| formula | symmetry | system | functional | lowest zone-center optical phonon frequency (negative if imaginary) [cm^-1] |
|---|---|---|---|---|
| ditantalum silicide | I4/mcm, tetragonal | -3% (001) biaxial strain | DFT-r2SCAN | 79.76 |